Simulation summary

Compound & Symmetry & Functional & Result \\
\hline
K$_{3}$MgCdBiO$_{6}$ & No. 5 & hybrid DFT (HSE06) & cell volume 347.0 Å³; number of atoms in the cell 24; volume per atom 14.46 Å³ \\
Ta$_{2}$NbPO$_{10}$ & No. 25 & DFT (r2SCAN) & cell volume (Z = 1) 160.2 Å³ \\
RbTiOSe & No. 25 & DFT-PBE & cell volume (Z = 1) 103.5 Å³; volume per atom 25.87 Å³ \\
GaAlO$_{3}$ & No. 160 & PBE+D4 & cell volume (hexagonal axes) 294.8 Å³; number of atoms in the cell 30; volume per atom 9.828 Å³ \\
Sr$_{2}$ZnCdC$_{4}$N$_{8}$ & No. 38 & DFT (r2SCAN) & cell volume 487.9 Å³; number of atoms in the cell 32 \\
Y$_{2}$Zr$_{3}$Si$_{4}$ & No. 92 & DFT (r2SCAN) & cell volume (Z = 4) 726.8 Å³ \\
In4BiSb3 & P-43m & optB88-vdW & cell volume (8 atoms) 304.1 Å³; volume per atom 38.02 Å³ \\
RbBiS$_{2}$ & No. 166 & DFT-PBE & cell volume (hexagonal axes) 353.6 Å³; number of formula units Z 3; volume per atom 29.47 Å³ \\